First-principles data

r²SCAN run on monoclinic Th2AsO3 (space group C2/m, no. 12) finished: unit cell volume (Z = 4) = 405.6 Å³
PET-OMat-S (machine-learned potential) run on cubic Cr6AlGaN2 (space group Fm-3m, no. 225) finished: unit cell volume = 450.6 Å³, number of formula units Z = 4
r²SCAN run on hexagonal RbNiH3 (space group P63/mmc, no. 194) finished: unit cell volume (Z = 2) = 138.4 Å³
PET-OMat-S (machine-learned potential) run on rocksalt plutonium antimonide finished: unit cell volume (8 atoms) = 244.7 Å³, volume per atom = 30.59 Å³
r²SCAN run on RbInGeCl6 (space group P-1) finished: unit cell volume = 2249 Å³, number of atoms in the cell = 72
PBEsol run on monoclinic TaNbP2 (space group Pc, no. 7) finished: unit cell volume = 124.0 Å³, number of formula units Z = 2, volume per atom = 15.50 Å³
r²SCAN+rVV10 run on hexagonal AuScS2 (space group P63/mmc, no. 194) finished: unit cell volume = 179.0 Å³, number of formula units Z = 2
PBEsol run on FeRh4AgGa2 (space group P4/mmm) finished: unit cell volume = 109.9 Å³, number of formula units Z = 1
PET-OMat-S (machine-learned potential) run on monoclinic Mg2ZnCdTeSe3 (space group Cm, no. 8) finished: unit cell volume = 912.0 Å³, number of formula units Z = 4
r²SCAN run on PdP4 (space group C2/m) finished: unit cell volume (10 atoms) = 169.8 Å³
MACE-MPA-0 (machine-learned potential) run on Hf2ZrC3 (space group C2/m) finished: unit cell volume = 153.5 Å³, number of atoms in the cell = 12, volume per atom = 12.79 Å³
r²SCAN run on hexagonal Sc2AsTe (space group P63/mmc, no. 194) finished: unit cell volume (Z = 2) = 182.6 Å³
PBE run on Al5Sb3PAs (space group P1) finished: unit cell volume (10 atoms) = 266.8 Å³, volume per atom = 26.68 Å³
r²SCAN+rVV10 run on tetragonal Ti4CoAg3 (space group P4/mmm, no. 123) finished: unit cell volume (Z = 1) = 127.9 Å³
SevenNet-l3i5 (machine-learned potential) run on orthorhombic Fe3Co4Ni (space group Amm2, no. 38) finished: unit cell volume (Z = 2) = 178.9 Å³, volume per atom = 11.18 Å³
r²SCAN run on triclinic HfZr3O8 (space group P1, no. 1) finished: unit cell volume = 135.6 Å³, number of formula units Z = 1